Simulation summary

DFT (PBE) run on potassium lithium yttrium hydride (K4Li2Y3H10) (I4/mmm, #139) finished: unit cell volume = 732.3 Å³, number of atoms in the cell = 38
rVV10 run on scandium iodide (ScI3) (R-3, #148) finished: volume of the unit cell (hexagonal axes) = 908.4 Å³, number of formula units Z = 6
r2SCAN+D3(BJ)-ATM run on barium cadmium indium oxide (Ba2CdIn2O6) (C2/m, #12) finished: volume of the conventional unit cell (22 atoms) = 383.5 Å³, volume per atom = 17.43 Å³
HSE06 hybrid DFT run on Ru-Zn-Al compound Ru2ZnAl3 (Cmmm, #65) finished: cell volume (12 atoms) = 162.2 Å³
HSE06 hybrid DFT run on CsK3Cl4 (Cmmm) finished: cell volume = 558.8 Å³, number of atoms in the cell = 16
r2SCAN+rVV10 run on sodium vanadium oxide (NaVO3) (Cc, #9) finished: cell volume V (20 atoms) = 214.2 Å³
r2SCAN meta-GGA run on K2VAsO5 (P21/m, #11) finished: cell volume (Z = 2) = 301.1 Å³, volume per atom = 16.73 Å³
DFT (PBE) run on yttrium cobalt palladium silicide (Y2CoPdSi2) (Pmmn, #59) finished: conventional cell volume = 429.1 Å³, number of atoms in the cell = 24
r2SCAN meta-GGA run on Ga3AlN3As (P3m1, #156) finished: unit cell volume = 218.5 Å³, number of formula units Z = 2
HSE12 run on europium ruthenium silicide (EuRu2Si2) (I4/mmm, #139) finished: unit-cell volume = 177.6 Å³, number of atoms in the cell = 10
PET-OMAD-S (machine-learned potential) run on CdGaSbTe (R3m) finished: cell volume V (hexagonal axes, 12 atoms) = 375.0 Å³
MACE-MPA-0 (machine-learned potential) run on Ca-In compound CaIn3 (Pm-3m, #221) finished: volume of the conventional unit cell = 105.8 Å³, number of formula units Z = 1
r2SCAN meta-GGA run on Ag5Br5F2 (C2/m, #12) finished: unit cell volume = 549.6 Å³, number of atoms in the cell = 24
PET-OMAD-S (machine-learned potential) run on B11 TiAu finished: unit cell volume (4 atoms) = 65.57 Å³, volume per atom = 16.39 Å³
HSE06 hybrid DFT run on Ag-Au compound Ag9Au (Pmmm, #47) finished: cell volume (Z = 1) = 177.2 Å³
SG4 run on cooperite (PtS) finished: unit cell volume = 72.83 Å³, number of atoms in the cell = 4, volume per atom = 18.21 Å³